Computed values

Q: What does HISS give for VNi6Bi [P4/mmm]?
A: The unit cell volume (Z = 1) is 95.62 Å³.

Task: estimate the r2SCAN result for KAu3Ga2 [P6/mmm].
Answer: unit cell volume (Z = 1) 128.3 Å³ and volume per atom 21.38 Å³

Task: estimate the r2SCAN result for GST [No. 156].
Answer: unit cell volume 281.2 Å³ and number of formula units Z 1

Task: estimate the r2SCAN+SOC result for Ga3AlP3As [Amm2].
Answer: unit cell volume (16 atoms) 334.7 Å³

Task: estimate the HSE06+D3 result for CuNCO [No. 63] (remark: doubtful: two programs disagree under rVV10).
Answer: unit cell volume 211.0 Å³ and number of atoms in the cell 16

Task: estimate the PBEsol result for Mg2Zn6S6SeTe [No. 8].
Answer: unit cell volume 685.2 Å³ and number of formula units Z 2

Task: estimate the r2SCAN+rVV10 result for zirconium nitride fluoride [No. 166].
Answer: unit cell volume (hexagonal axes) 210.2 Å³ and number of formula units Z 6

Task: estimate the PBEsol result for strontium indium sulfide [No. 97].
Answer: unit cell volume (14 atoms) 352.3 Å³

Task: estimate the r2SCAN result for HfTi2Al5 [No. 139].
Answer: unit cell volume (Z = 2) 262.6 Å³

Q: What does r2SCAN give for UPtGa [No. 189]?
A: The unit cell volume is 179.3 Å³ and the number of atoms in the cell is 9.

Q: What does vdW-DF3-opt2 give for Sc3Au2Zn2Sn2 [No. 8]?
A: The unit cell volume (18 atoms) is 350.2 Å³.

Task: estimate the r2SCAN result for LiAc2I3 [No. 139].
Answer: unit cell volume (Z = 2) 455.4 Å³